Calculated properties

With r²SCAN, we obtain for Fe₂ThGe₂ (space group I4/mmm) a density of 9.21 g/cm³.
With r2SCAN+rVV10, we obtain for ScGe₃As₅ (space group P3m1) a density of 5.13 g/cm³, an energy above competing phases of 62 meV/atom, a cohesive energy of 3.86 eV/atom and a states at Fermi level of 0.14 per eV per atom.
Calculations on a-SiO₂–CaO (61 mol% SiO₂, 39 mol% CaO) with r2SCAN+rVV10 (remark: a learned potential made the glass) yield a density of 2.724 g/cm³, a Young's modulus of 69.479 GPa, a mean coordination of the cations of 4.827, a mean bond length of 2.004 Å and a formation energy of -3.148 eV/atom.
With r²SCAN, we obtain for V₂ZrSiC₄ (space group P3m1) a density of 4.585 g/cm³, a mean distance to the nearest neighbour of 1.945 Å, a lattice constant a of 3.345 Å, a lattice constant c of 10.06 Å and a mean distance from the V site to its first shell of neighbours of 1.942 Å.
Calculations on a-Se₃₆Sb₃₃Ge₃₁ with r2SCAN+rVV10 (remark: a learned potential made the glass) yield a density of 5.306 g/cm³, a Young's modulus of 32.234 GPa, a mean coordination of 2.973, a mean bond length of 2.614 Å and a formation energy of -0.039 eV/atom.
With r²SCAN, we obtain for Ag₂V₃ (space group I4/mmm) a density of 8.224 g/cm³, a mean distance to the nearest neighbour of 2.626 Å, a lattice constant a of 3.022 Å, a lattice constant c of 16.29 Å and a mean distance from the Ag site to its 13 nearest neighbours of 2.909 Å.
With r2SCAN+U, we obtain for Co₅Sr₆O₁₅ (space group C2) a density of 5.39 g/cm³.
Calculations on ZnPd₆ (space group R-3m) with r²SCAN (remark: elastically unstable) yield a density of 11.3 g/cm³.